r2SCANh predicts that Cu₂MgZrO₄ (C2/m, No. 12) has a cell volume V (Z = 2) of 201.1 Å³.

DFT (PBE) gives W₃NbGeSi₇ (I4mm, No. 107) a cell volume V (24 atoms) of 339.9 Å³.